First-principles data

Q: What does DFT-r2SCAN give for LaGaTeO6 (P-31c) (at 600 K)?
A: The lattice thermal conductivity is 3.6 W/(m K), the isotopically pure lattice thermal conductivity is 3.6 W/(m K), the lattice thermal conductivity in 100 nm grains is 3.0 W/(m K), the lattice thermal diffusivity is 1.3 mm²/s, the isochoric heat capacity is 2.85 MJ/(m³ K) and the heat capacity weighted anharmonic linewidth percent of frequency is 3.3.

Task: estimate the DFT-r2SCAN result for Ba2HfTiN4 (No. 99) (T/K = 300).
Answer: lattice thermal conductivity (a) 7.7 W/(m K), lattice thermal conductivity (b) 7.7 W/(m K) and lattice thermal conductivity (c) 4.8 W/(m K)

Task: estimate the DFT-r2SCAN result for ErPtSb (F-43m) (at 600 K).
Answer: lattice thermal conductivity 3.1 W/(m K), isotopically pure lattice thermal conductivity 3.2 W/(m K), lattice thermal conductivity in 100 nm grains 2.4 W/(m K), lattice thermal diffusivity 1.8 mm²/s, isochoric heat capacity 1.77 MJ/(m³ K) and heat capacity weighted anharmonic linewidth percent of frequency 1.8

Q: What does r2SCAN+rVV10 give for Ca4Bi2Te (I-42d) (at 300 K)?
A: The lattice thermal conductivity is 1.4 W/(m K), the isotopically pure lattice thermal conductivity is 1.4 W/(m K), the lattice thermal conductivity in 100 nm grains is 1.0 W/(m K), the lattice thermal diffusivity is 1.1 mm²/s, the isochoric heat capacity is 1.29 MJ/(m³ K) and the heat capacity weighted anharmonic linewidth percent of frequency is 2.6.

Task: estimate the DFT-r2SCAN result for Cu2WO4 (No. 2) (T/K = 300).
Answer: lattice thermal conductivity 1.2 W/(m K), isotopically pure lattice thermal conductivity 1.2 W/(m K), lattice thermal conductivity in 100 nm grains 1.1 W/(m K), lattice thermal diffusivity 0.47 mm²/s and isochoric heat capacity 2.57 MJ/(m³ K)

Task: estimate the DFT-r2SCAN result for CrV3Se6 (No. 2) (T/K = 300).
Answer: lattice thermal conductivity 1.8 W/(m K), isotopically pure lattice thermal conductivity 1.9 W/(m K), lattice thermal conductivity in 100 nm grains 1.5 W/(m K), lattice thermal diffusivity 0.96 mm²/s, isochoric heat capacity 1.92 MJ/(m³ K) and heat capacity weighted anharmonic linewidth percent of frequency 3.0

Task: estimate the DFT-r2SCAN result for MnSb2S4 (Pnma) (at 300 K).
Answer: lattice thermal conductivity (a) 0.82 W/(m K), lattice thermal conductivity (b) 2.6 W/(m K) and lattice thermal conductivity (c) 0.71 W/(m K)

Task: estimate the r2SCAN+U result for Ca4FeO5 (No. 12) (T/K = 300).
Answer: lattice thermal conductivity (a) 7.0 W/(m K), lattice thermal conductivity (b) 7.9 W/(m K) and lattice thermal conductivity (c) 7.0 W/(m K)

Q: What does DFT-r2SCAN give for Ba3W2O9 (No. 167) (T/K = 300)?
A: The lattice thermal conductivity is 1.5 W/(m K), the isotopically pure lattice thermal conductivity is 1.5 W/(m K), the lattice thermal conductivity in 100 nm grains is 1.3 W/(m K), the lattice thermal diffusivity is 0.68 mm²/s, the isochoric heat capacity is 2.20 MJ/(m³ K) and the heat capacity weighted anharmonic linewidth percent of frequency is 3.7.

Task: estimate the DFT-r2SCAN result for GdPS4 (No. 142) (T/K = 600).
Answer: lattice thermal conductivity 1.0 W/(m K), isotopically pure lattice thermal conductivity 1.0 W/(m K), lattice thermal conductivity in 100 nm grains 0.77 W/(m K), lattice thermal diffusivity 0.59 mm²/s, isochoric heat capacity 1.70 MJ/(m³ K) and heat capacity weighted anharmonic linewidth percent of frequency 5.9

Q: What does DFT-r2SCAN give for CuSiAsS (No. 160) (T/K = 300)?
A: The lattice thermal conductivity is 15 W/(m K), the isotopically pure lattice thermal conductivity is 15 W/(m K), the lattice thermal conductivity in 100 nm grains is 6.5 W/(m K), the lattice thermal diffusivity is 7.7 mm²/s, the isochoric heat capacity is 1.92 MJ/(m³ K) and the heat capacity weighted anharmonic linewidth percent of frequency is 1.3.

Q: What does DFT-r2SCAN give for CuGa2AsSe2 (I-4m2) (at 300 K)?
A: The lattice thermal conductivity (a) is 11 W/(m K), the lattice thermal conductivity (b) is 11 W/(m K) and the lattice thermal conductivity (c) is 7.2 W/(m K).

Q: What does DFT-r2SCAN give for La2YAgS5 (No. 36) (T/K = 300)?
A: The lattice thermal conductivity is 0.74 W/(m K), the isotopically pure lattice thermal conductivity is 0.74 W/(m K), the lattice thermal conductivity in 100 nm grains is 0.71 W/(m K), the lattice thermal diffusivity is 0.44 mm²/s, the isochoric heat capacity is 1.68 MJ/(m³ K) and the heat capacity weighted anharmonic linewidth percent of frequency is 7.4.

Q: What does DFT-r2SCAN give for LaAg2O4 (C2/c) (at 600 K)?
A: The lattice thermal conductivity is 5.1 W/(m K), the isotopically pure lattice thermal conductivity is 5.1 W/(m K), the lattice thermal conductivity in 100 nm grains is 3.8 W/(m K), the lattice thermal diffusivity is 1.8 mm²/s, the isochoric heat capacity is 2.86 MJ/(m³ K) and the heat capacity weighted anharmonic linewidth percent of frequency is 2.9.

Task: estimate the DFT-r2SCAN result for Li3CuO3 (P42/mnm) (at 300 K).
Answer: lattice thermal conductivity 6.0 W/(m K), isotopically pure lattice thermal conductivity 6.0 W/(m K), lattice thermal conductivity in 100 nm grains 4.0 W/(m K), lattice thermal diffusivity 1.9 mm²/s, isochoric heat capacity 3.10 MJ/(m³ K) and heat capacity weighted anharmonic linewidth percent of frequency 4.7

Q: What does DFT-r2SCAN give for Fr2CaH4 (I4/mmm) (at 300 K)?
A: The lattice thermal conductivity is 2.5 W/(m K), the isotopically pure lattice thermal conductivity is 2.5 W/(m K), the lattice thermal conductivity in 100 nm grains is 1.8 W/(m K), the lattice thermal diffusivity is 2.1 mm²/s, the isochoric heat capacity is 1.18 MJ/(m³ K) and the heat capacity weighted anharmonic linewidth percent of frequency is 6.9.